Simulation summary

Formula, Space group, System, Theory, Total density-of-states effective mass at 300 K [m_e], Effective density of states (300 K) [×10¹⁹ per cm³], "S (model, 1e18 cm⁻³, 300 K) [μV/K]", Modelled peak thermoelectric power factor at 300 K [μW/(cm K²)], Electronic dielectric constant, Static dielectric constant
chalcopyrite CuAlSe2, I-42d, electrons, PBEsol on HSE06 bands, 0.16, 0.16, -220, 9.6, 6.50, 8.4